{"formula": "Pd1 Sr1 Zn2", "sg": "Cmcm", "xc": "r²SCAN", "nearest neighbours (Pd–Zn) [Å]": 2.59, "nearest neighbours (Sr–Pd) [Å]": 3.03}
{"formula": "Fe1 O5 V2", "sg": "Cmcm", "xc": "r²SCAN+U", "nearest neighbours (V–O) [Å]": 1.87, "nearest neighbours (Fe–O) [Å]": 1.96}
{"formula": "Al1 Mg3 Pd3", "sg": "R-3m", "xc": "r²SCAN", "nearest neighbours (Mg–Pd) [Å]": 2.67, "nearest neighbours (Pd–Al) [Å]": 2.67}
{"formula": "Al2 Co1 La1 Mg1", "sg": "P4/mmm", "xc": "r²SCAN", "nearest neighbours (Co–Al) [Å]": 2.29, "nearest neighbours (Mg–Co) [Å]": 2.38, "nearest neighbours (La–Mg) [Å]": 3.24}
{"formula": "Fe1 Sc1 Zr1", "sg": "C2/m", "xc": "r²SCAN", "nearest neighbours (Fe–Fe) [Å]": 2.31, "nearest neighbours (Zr–Fe) [Å]": 2.69, "nearest neighbours (Sc–Fe) [Å]": 2.73}
{"formula": "Cr13 V3", "sg": "Amm2", "xc": "r²SCAN", "nearest neighbours (Cr–Cr) [Å]": 2.55, "nearest neighbours (V–Cr) [Å]": 2.55}
{"formula": "C14 CaMg2", "xc": "r²SCAN", "nearest neighbours (Mg–Mg) [Å]": 3.08, "nearest neighbours (Ca–Mg) [Å]": 3.61}
{"formula": "O12 Pa3 Rb4 U1", "sg": "Im-3m", "xc": "r²SCAN", "nearest neighbours (U–O) [Å]": 2.17, "nearest neighbours (Pa–O) [Å]": 2.18, "nearest neighbours (Rb–O) [Å]": 3.09}
{"formula": "As1 Ba2 Sb1 Sn1", "sg": "P21/m", "xc": "r²SCAN+rVV10", "nearest neighbours (Sn–As) [Å]": 2.68, "nearest neighbours (Sn–Sb) [Å]": 2.92, "nearest neighbours (Ba–As) [Å]": 3.11}
{"formula": "Na2 Se3", "sg": "Pnma", "xc": "r²SCAN", "nearest neighbours (Se–Se) [Å]": 2.42, "nearest neighbours (Na–Se) [Å]": 2.97}
{"formula": "LaSiTe3", "sg": "P21/c", "xc": "r²SCAN+rVV10", "nearest neighbours (Si–Si) [Å]": 2.31, "nearest neighbours (Si–Te) [Å]": 2.49, "nearest neighbours (La–Te) [Å]": 3.25}
{"formula": "TiCrRhGa", "sg": "F-43m", "xc": "r²SCAN", "nearest neighbours (Cr–Ga) [Å]": 2.66, "nearest neighbours (Ti–Cr) [Å]": 2.66, "nearest neighbours (Ti–Rh) [Å]": 2.66}
{"formula": "La2Co3RhAs4", "sg": "P-4m2", "xc": "r²SCAN", "nearest neighbours (Co–As) [Å]": 2.36, "nearest neighbours (Rh–As) [Å]": 2.50, "nearest neighbours (La–As) [Å]": 3.14}
{"formula": "Ir4 Ni1", "sg": "R-3m", "xc": "r²SCAN", "nearest neighbours (Ni–Ir) [Å]": 2.58, "nearest neighbours (Ir–Ir) [Å]": 2.70}
{"formula": "C1 Se3 Te3 Y8", "sg": "R-3m", "xc": "r²SCAN+rVV10", "nearest neighbours (Y–C) [Å]": 2.50, "nearest neighbours (Y–Se) [Å]": 2.80, "nearest neighbours (Y–Te) [Å]": 3.07}
{"formula": "Cu1 O5 Ru1 Sr1", "sg": "C2/c", "xc": "r²SCAN", "nearest neighbours (Cu–O) [Å]": 1.85, "nearest neighbours (Ru–O) [Å]": 1.90, "nearest neighbours (Sr–O) [Å]": 2.50}
{"formula": "Al4 Ni1 Sc5", "sg": "P4/mmm", "xc": "r²SCAN", "nearest neighbours (Sc–Ni) [Å]": 2.76, "nearest neighbours (Sc–Al) [Å]": 2.91}
{"formula": "In1 La6 Sb1", "sg": "P4/mmm", "xc": "r²SCAN", "nearest neighbours (La–La) [Å]": 3.54, "nearest neighbours (La–Sb) [Å]": 3.54, "nearest neighbours (La–In) [Å]": 3.57}
{"formula": "Al3 Br1 Ge3 Li4 O12", "sg": "P-43n", "xc": "r²SCAN", "nearest neighbours (Al–O) [Å]": 1.75, "nearest neighbours (Ge–O) [Å]": 1.75, "nearest neighbours (Li–O) [Å]": 2.00, "nearest neighbours (Li–Br) [Å]": 2.68}
{"formula": "TiTe3", "sg": "P21/m", "xc": "r²SCAN+rVV10", "nearest neighbours (Te–Te) [Å]": 2.80, "nearest neighbours (Ti–Te) [Å]": 2.82}
{"formula": "Br2 Cl4 Zr3", "sg": "P3m1", "xc": "r²SCAN+rVV10", "nearest neighbours (Zr–Cl) [Å]": 2.61, "nearest neighbours (Zr–Br) [Å]": 2.73}
{"formula": "Sc5Ga", "sg": "Cmmm", "xc": "r²SCAN", "nearest neighbours (Sc–Sc) [Å]": 3.09, "nearest neighbours (Sc–Ga) [Å]": 3.10}
{"formula": "In4 Mg1 Sn1", "sg": "C2/c", "xc": "r²SCAN", "nearest neighbours (In–In) [Å]": 3.08, "nearest neighbours (Mg–Sn) [Å]": 3.10}
{"formula": "EuCu2Sn2", "sg": "C2/m", "xc": "r²SCAN", "nearest neighbours (Cu–Cu) [Å]": 2.58, "nearest neighbours (Cu–Sn) [Å]": 2.59, "nearest neighbours (Eu–Cu) [Å]": 3.15}